Simulation summary

According to SCAN, potassium azide (space group P4/mmm, No. 123) has a unit-cell volume (Z = 1) of 67.57 Å³.